Computed values

Q: What does HSE06 with spin–orbit coupling give for p-type carriers in rhombohedral SnHfO3 (space group R-3)?
A: The 900 K Seebeck coefficient when doped to 1e+18 carriers per cubic centimeter is 557 uV/K, the 900 K Seebeck coefficient when doped to 1e+19 carriers per cubic centimeter is 360 uV/K and the 900 K Seebeck coefficient when doped to 1e+20 carriers per cubic centimeter is 175 uV/K.

Task: estimate the r2SCAN with spin–orbit coupling result for electrons in Sr2CaUO6 (space group P21/c) (remark: The electrons are so heavy that they may hop rather than move in bands, which the calculation assumes).
Answer: 900 K Seebeck coefficient when doped to 1e+18 carriers per cubic centimeter -813 uV/K, 900 K Seebeck coefficient when doped to 1e+19 carriers per cubic centimeter -615 uV/K, 900 K Seebeck coefficient when doped to 1e+20 carriers per cubic centimeter -416 uV/K and 900 K Seebeck coefficient when doped to 1e+21 carriers per cubic centimeter -212 uV/K

Task: estimate the HSE06 with spin–orbit coupling result for p-type carriers in orthorhombic beryllium dibromide (space group Ibam).
Answer: 900 K Seebeck coefficient when doped to 1e+18 carriers per cubic centimeter 817 uV/K, 900 K Seebeck coefficient when doped to 1e+19 carriers per cubic centimeter 619 uV/K, 900 K Seebeck coefficient when doped to 1e+20 carriers per cubic centimeter 421 uV/K and 900 K Seebeck coefficient when doped to 1e+21 carriers per cubic centimeter 224 uV/K

Q: What does HSE06 with spin–orbit coupling give for negative charge carriers (e⁻) in orthorhombic AlCuTeSe (space group I2_12_12_1)?
A: The 900 K Seebeck coefficient when doped to 1e+18 carriers per cubic centimeter is -436 uV/K, the 900 K Seebeck coefficient when doped to 1e+19 carriers per cubic centimeter is -245 uV/K and the 900 K Seebeck coefficient when doped to 1e+20 carriers per cubic centimeter is -105 uV/K.

Q: What does HSE06 give for p-type carriers in orthorhombic Nd4O4Se3 (space group Amm2)?
A: The 900 K Seebeck coefficient when doped to 1e+18 carriers per cubic centimeter is 726 uV/K, the 900 K Seebeck coefficient when doped to 1e+19 carriers per cubic centimeter is 528 uV/K, the 900 K Seebeck coefficient when doped to 1e+20 carriers per cubic centimeter is 330 uV/K and the 900 K Seebeck coefficient when doped to 1e+21 carriers per cubic centimeter is 131 uV/K.

Task: estimate the HSE06 with spin–orbit coupling result for p-type carriers in tetragonal rubidium hexabromotellurate(IV) (space group I4/m).
Answer: 900 K Seebeck coefficient when doped to 1e+18 carriers per cubic centimeter 748 uV/K, 900 K Seebeck coefficient when doped to 1e+19 carriers per cubic centimeter 550 uV/K, 900 K Seebeck coefficient when doped to 1e+20 carriers per cubic centimeter 351 uV/K and 900 K Seebeck coefficient when doped to 1e+21 carriers per cubic centimeter 145 uV/K

Q: What does r2SCAN with spin–orbit coupling give for p-type carriers in rhombohedral La2GeI2 (space group R-3m) (remark: The undoped crystal's own electrons and holes change the coefficient by 10 μV/K or more up to 10¹⁹ per cm³ at 600 K and up to 10²⁰ at 900 K, and the second set's often at heavier doping and lower temperature too. Those values, of which some even have their sign reversed, hang on the gap, and on giving electrons and holes the same relaxation time. r2SCAN usually makes a gap too narrow. HSE06 gives these bands a gap of 0.60 eV)?
A: The 900 K Seebeck coefficient when doped to 1e+18 carriers per cubic centimeter is -205 uV/K, the 900 K Seebeck coefficient when doped to 1e+19 carriers per cubic centimeter is -132 uV/K, the 900 K Seebeck coefficient when doped to 1e+20 carriers per cubic centimeter is 292 uV/K and the 900 K Seebeck coefficient when doped to 1e+21 carriers per cubic centimeter is 192 uV/K.

Task: estimate the HSE06 with spin–orbit coupling result for p-type carriers in trigonal Sn2TeS6 (space group P-31m).
Answer: 900 K Seebeck coefficient when doped to 1e+18 carriers per cubic centimeter 671 uV/K, 900 K Seebeck coefficient when doped to 1e+19 carriers per cubic centimeter 479 uV/K, 900 K Seebeck coefficient when doped to 1e+20 carriers per cubic centimeter 284 uV/K and 900 K Seebeck coefficient when doped to 1e+21 carriers per cubic centimeter 117 uV/K

Q: What does HSE06 with spin–orbit coupling give for negative charge carriers (e⁻) in chalcopyrite zinc tin nitride?
A: The 900 K Seebeck coefficient when doped to 1e+18 carriers per cubic centimeter is -366 uV/K, the 900 K Seebeck coefficient when doped to 1e+19 carriers per cubic centimeter is -183 uV/K and the 900 K Seebeck coefficient when doped to 1e+20 carriers per cubic centimeter is -64 uV/K.

Task: estimate the HSE06 with spin–orbit coupling result for p-type carriers in hexagonal barium oxide chloride (space group P6_3mc) (remark: The holes are so heavy that they may hop rather than move in bands, which the calculation assumes).
Answer: 900 K Seebeck coefficient when doped to 1e+18 carriers per cubic centimeter 810 uV/K, 900 K Seebeck coefficient when doped to 1e+19 carriers per cubic centimeter 611 uV/K, 900 K Seebeck coefficient when doped to 1e+20 carriers per cubic centimeter 413 uV/K and 900 K Seebeck coefficient when doped to 1e+21 carriers per cubic centimeter 211 uV/K

Task: estimate the HSE06 with spin–orbit coupling result for negative charge carriers (e⁻) in orthorhombic MgSrBaAsP (space group Cmc2_1).
Answer: 900 K Seebeck coefficient when doped to 1e+18 carriers per cubic centimeter -545 uV/K, 900 K Seebeck coefficient when doped to 1e+19 carriers per cubic centimeter -349 uV/K, 900 K Seebeck coefficient when doped to 1e+20 carriers per cubic centimeter -172 uV/K and 900 K Seebeck coefficient when doped to 1e+21 carriers per cubic centimeter -88 uV/K

Task: estimate the r2SCAN with spin–orbit coupling result for p-type carriers in orthorhombic caustic soda.
Answer: 900 K Seebeck coefficient when doped to 1e+18 carriers per cubic centimeter 883 uV/K, 900 K Seebeck coefficient when doped to 1e+19 carriers per cubic centimeter 685 uV/K, 900 K Seebeck coefficient when doped to 1e+20 carriers per cubic centimeter 487 uV/K and 900 K Seebeck coefficient when doped to 1e+21 carriers per cubic centimeter 291 uV/K

Task: estimate the r2SCAN with spin–orbit coupling result for negative charge carriers (e⁻) in monoclinic Mg2BN2Br (space group C2/c).
Answer: 900 K Seebeck coefficient when doped to 1e+18 carriers per cubic centimeter -503 uV/K, 900 K Seebeck coefficient when doped to 1e+19 carriers per cubic centimeter -307 uV/K and 900 K Seebeck coefficient when doped to 1e+20 carriers per cubic centimeter -132 uV/K

Task: estimate the HSE06 with spin–orbit coupling result for p-type carriers in orthorhombic dibismuth tritelluride (space group Fmm2).
Answer: 900 K Seebeck coefficient when doped to 1e+18 carriers per cubic centimeter -54 uV/K, 900 K Seebeck coefficient when doped to 1e+20 carriers per cubic centimeter 177 uV/K and 900 K Seebeck coefficient when doped to 1e+21 carriers per cubic centimeter 128 uV/K

Task: estimate the HSE06 with spin–orbit coupling result for holes in Sc2SiO4(CO3) (space group P-1) (remark: The holes are so heavy that they may hop rather than move in bands, which the calculation assumes).
Answer: 900 K Seebeck coefficient when doped to 1e+18 carriers per cubic centimeter 802 uV/K, 900 K Seebeck coefficient when doped to 1e+19 carriers per cubic centimeter 604 uV/K, 900 K Seebeck coefficient when doped to 1e+20 carriers per cubic centimeter 405 uV/K and 900 K Seebeck coefficient when doped to 1e+21 carriers per cubic centimeter 204 uV/K

Q: What does r2SCAN with spin–orbit coupling give for p-type carriers in chalcopyrite magnesium germanium diphosphide?
A: The 900 K Seebeck coefficient when doped to 1e+18 carriers per cubic centimeter is 702 uV/K, the 900 K Seebeck coefficient when doped to 1e+19 carriers per cubic centimeter is 504 uV/K, the 900 K Seebeck coefficient when doped to 1e+20 carriers per cubic centimeter is 315 uV/K and the 900 K Seebeck coefficient when doped to 1e+21 carriers per cubic centimeter is 154 uV/K.

Task: estimate the r2SCAN with spin–orbit coupling result for negative charge carriers (e⁻) in rhombohedral Mo2BaK2O8 (space group R-3m).
Answer: 900 K Seebeck coefficient when doped to 1e+18 carriers per cubic centimeter -838 uV/K, 900 K Seebeck coefficient when doped to 1e+19 carriers per cubic centimeter -640 uV/K, 900 K Seebeck coefficient when doped to 1e+20 carriers per cubic centimeter -441 uV/K and 900 K Seebeck coefficient when doped to 1e+21 carriers per cubic centimeter -245 uV/K

Task: estimate the r2SCAN with spin–orbit coupling result for negative charge carriers (e⁻) in tetragonal Ni4Ti2ZrSb4 (space group I-42m) (remark: The undoped crystal's own electrons and holes change the coefficient by 10 μV/K or more up to 10¹⁸ per cm³ at 600 K and up to 10¹⁹ at 900 K, and the second set's often at heavier doping and lower temperature too. Those values hang on the gap, and on giving electrons and holes the same relaxation time. HSE06 gives these bands a gap of 0.92 eV).
Answer: 900 K Seebeck coefficient when doped to 1e+18 carriers per cubic centimeter -190 uV/K, 900 K Seebeck coefficient when doped to 1e+19 carriers per cubic centimeter -408 uV/K, 900 K Seebeck coefficient when doped to 1e+20 carriers per cubic centimeter -349 uV/K and 900 K Seebeck coefficient when doped to 1e+21 carriers per cubic centimeter -167 uV/K

Task: estimate the HSE06 with spin–orbit coupling result for electrons in tetragonal KN3 (space group I4/mcm).
Answer: 900 K Seebeck coefficient when doped to 1e+18 carriers per cubic centimeter -697 uV/K, 900 K Seebeck coefficient when doped to 1e+19 carriers per cubic centimeter -499 uV/K, 900 K Seebeck coefficient when doped to 1e+20 carriers per cubic centimeter -307 uV/K and 900 K Seebeck coefficient when doped to 1e+21 carriers per cubic centimeter -153 uV/K

Task: estimate the HSE06 with spin–orbit coupling result for p-type carriers in monoclinic AlGa2AsTe3 (space group Cm).
Answer: 900 K Seebeck coefficient when doped to 1e+18 carriers per cubic centimeter 163 uV/K, 900 K Seebeck coefficient when doped to 1e+19 carriers per cubic centimeter 419 uV/K, 900 K Seebeck coefficient when doped to 1e+20 carriers per cubic centimeter 239 uV/K and 900 K Seebeck coefficient when doped to 1e+21 carriers per cubic centimeter 67 uV/K

Task: estimate the HSE06 with spin–orbit coupling result for holes in InS (space group Pnnm).
Answer: 900 K Seebeck coefficient when doped to 1e+18 carriers per cubic centimeter 651 uV/K, 900 K Seebeck coefficient when doped to 1e+19 carriers per cubic centimeter 454 uV/K, 900 K Seebeck coefficient when doped to 1e+20 carriers per cubic centimeter 262 uV/K and 900 K Seebeck coefficient when doped to 1e+21 carriers per cubic centimeter 113 uV/K

Q: What does r2SCAN with spin–orbit coupling give for holes in NbSbO4 (space group Pna21)?
A: The 900 K Seebeck coefficient when doped to 1e+18 carriers per cubic centimeter is 774 uV/K, the 900 K Seebeck coefficient when doped to 1e+19 carriers per cubic centimeter is 575 uV/K, the 900 K Seebeck coefficient when doped to 1e+20 carriers per cubic centimeter is 376 uV/K and the 900 K Seebeck coefficient when doped to 1e+21 carriers per cubic centimeter is 176 uV/K.

Task: estimate the r2SCAN with spin–orbit coupling result for negative charge carriers (e⁻) in orthorhombic aluminium antimonate (space group Cmmm).
Answer: 900 K Seebeck coefficient when doped to 1e+18 carriers per cubic centimeter -492 uV/K, 900 K Seebeck coefficient when doped to 1e+19 carriers per cubic centimeter -297 uV/K and 900 K Seebeck coefficient when doped to 1e+20 carriers per cubic centimeter -125 uV/K

Q: What does HSE06 give for electrons in TlNdSe2 (space group R-3m)?
A: The 900 K Seebeck coefficient when doped to 1e+18 carriers per cubic centimeter is -735 uV/K, the 900 K Seebeck coefficient when doped to 1e+19 carriers per cubic centimeter is -537 uV/K, the 900 K Seebeck coefficient when doped to 1e+20 carriers per cubic centimeter is -340 uV/K and the 900 K Seebeck coefficient when doped to 1e+21 carriers per cubic centimeter is -151 uV/K.

Task: estimate the HSE06 with spin–orbit coupling result for negative charge carriers (e⁻) in SD-Li2PO2N.
Answer: 900 K Seebeck coefficient when doped to 1e+18 carriers per cubic centimeter -575 uV/K, 900 K Seebeck coefficient when doped to 1e+19 carriers per cubic centimeter -378 uV/K, 900 K Seebeck coefficient when doped to 1e+20 carriers per cubic centimeter -194 uV/K and 900 K Seebeck coefficient when doped to 1e+21 carriers per cubic centimeter -101 uV/K

Task: estimate the r2SCAN with spin–orbit coupling result for negative charge carriers (e⁻) in rhombohedral BiLuBa2O6 (space group R-3).
Answer: 900 K Seebeck coefficient when doped to 1e+18 carriers per cubic centimeter -563 uV/K, 900 K Seebeck coefficient when doped to 1e+19 carriers per cubic centimeter -369 uV/K, 900 K Seebeck coefficient when doped to 1e+20 carriers per cubic centimeter -206 uV/K and 900 K Seebeck coefficient when doped to 1e+21 carriers per cubic centimeter -98 uV/K

Q: What does r2SCAN with spin–orbit coupling give for p-type carriers in orthorhombic dicopper tin trisulfide (space group Cmc2_1) (remark: The undoped crystal's own electrons and holes change the coefficient by 10 μV/K or more up to 10¹⁹ per cm³ at 300 K, up to 10²⁰ at 600 K and up to 10²⁰ at 900 K, and the second set's often at heavier doping and lower temperature too. Those values, of which some even have their sign reversed, hang on the gap, and on giving electrons and holes the same relaxation time. r2SCAN usually makes a gap too narrow. HSE06 gives these bands a gap of 0.70 eV)?
A: The 900 K Seebeck coefficient when doped to 1e+18 carriers per cubic centimeter is -62 uV/K, the 900 K Seebeck coefficient when doped to 1e+19 carriers per cubic centimeter is -44 uV/K, the 900 K Seebeck coefficient when doped to 1e+20 carriers per cubic centimeter is 131 uV/K and the 900 K Seebeck coefficient when doped to 1e+21 carriers per cubic centimeter is 174 uV/K.

Task: estimate the HSE06 with spin–orbit coupling result for negative charge carriers (e⁻) in orthorhombic magnesium indate (space group Imma).
Answer: 900 K Seebeck coefficient when doped to 1e+18 carriers per cubic centimeter -464 uV/K, 900 K Seebeck coefficient when doped to 1e+19 carriers per cubic centimeter -270 uV/K and 900 K Seebeck coefficient when doped to 1e+20 carriers per cubic centimeter -106 uV/K

Task: estimate the r2SCAN with spin–orbit coupling result for negative charge carriers (e⁻) in β-strontium disilicide (space group I4_1/amd) (remark: The undoped crystal's own electrons and holes change the coefficient by 10 μV/K or more up to 10²¹ per cm³ at 300 K, up to 10²¹ at 600 K and up to 10²¹ at 900 K, and the second set's often at heavier doping and lower temperature too. Those values hang on the overlap, and on giving electrons and holes the same relaxation time. r2SCAN can close a real gap. HSE06 gives these bands no gap).
Answer: 900 K Seebeck coefficient when doped to 1e+18 carriers per cubic centimeter -3 uV/K, 900 K Seebeck coefficient when doped to 1e+19 carriers per cubic centimeter -3 uV/K, 900 K Seebeck coefficient when doped to 1e+20 carriers per cubic centimeter -3 uV/K and 900 K Seebeck coefficient when doped to 1e+21 carriers per cubic centimeter -4 uV/K

Q: What does r2SCAN with spin–orbit coupling give for electrons in SnGe4Te4Se (space group R3m) (remark: The undoped crystal's own electrons and holes change the coefficient by 10 μV/K or more up to 10¹⁸ per cm³ at 600 K and up to 10¹⁹ at 900 K, and the second set's often at heavier doping and lower temperature too. Those values hang on the gap, and on giving electrons and holes the same relaxation time. r2SCAN usually makes a gap too narrow. HSE06 gives these bands a gap of 0.61 eV)?
A: The 900 K Seebeck coefficient when doped to 1e+18 carriers per cubic centimeter is -43 uV/K, the 900 K Seebeck coefficient when doped to 1e+19 carriers per cubic centimeter is -275 uV/K, the 900 K Seebeck coefficient when doped to 1e+20 carriers per cubic centimeter is -270 uV/K and the 900 K Seebeck coefficient when doped to 1e+21 carriers per cubic centimeter is -139 uV/K.

Task: estimate the HSE06 with spin–orbit coupling result for p-type carriers in monoclinic GeSeS (space group P2_1/c).
Answer: 900 K Seebeck coefficient when doped to 1e+18 carriers per cubic centimeter 768 uV/K, 900 K Seebeck coefficient when doped to 1e+19 carriers per cubic centimeter 570 uV/K, 900 K Seebeck coefficient when doped to 1e+20 carriers per cubic centimeter 374 uV/K and 900 K Seebeck coefficient when doped to 1e+21 carriers per cubic centimeter 190 uV/K

Task: estimate the HSE06 with spin–orbit coupling result for negative charge carriers (e⁻) in tetragonal AlSrGeF (space group P4/nmm).
Answer: 900 K Seebeck coefficient when doped to 1e+18 carriers per cubic centimeter 50 uV/K, 900 K Seebeck coefficient when doped to 1e+19 carriers per cubic centimeter 47 uV/K and 900 K Seebeck coefficient when doped to 1e+20 carriers per cubic centimeter 14 uV/K